Q: What does DFT (r2SCAN) give for perovskite YGaO$_{3}$?
A: The band gap's slope at 300 K is -0.97 meV/K, the band gap's zero point shift is -569 meV, the band gap's shift at 300 K is -718 meV, the band gap's change from 0 to 300 K is -149 meV and the mean electronic permittivity is 4.20.

Task: estimate the DFT (r2SCAN) result for monoclinic Dy2O3 in C2/m (remark: 4f levels left out).
Answer: band gap's slope at 300 K (by vibrations at a fixed lattice) -0.72 meV/K, band gap's zero point shift (by vibrations at a fixed lattice) -498 meV and band gap's shift at 300 K (by vibrations at a fixed lattice) -611 meV

Task: estimate the DFT (r2SCAN) result for Mg$_{3}$Nb$_{6}$O$_{11}$ in P$\bar{3}$m1, no. 164 (remark: By 300 K the gap moves by over half of itself, which is too much for a theory of second order).
Answer: band gap's slope at 300 K -0.22 meV/K, band gap's zero point shift -210 meV, band gap's shift at 300 K -239 meV, band gap's change from 0 to 300 K -29 meV and mean electronic permittivity 6.80

Task: estimate the DFT (r2SCAN) result for Ag$_{2}$CdGeS$_{4}$ in Pmn2$_{1}$, no. 31.
Answer: band gap's slope at 300 K (by thermal expansion) -0.03 meV/K, band gap's zero point shift (by thermal expansion) -12 meV and band gap's shift at 300 K (by thermal expansion) -12 meV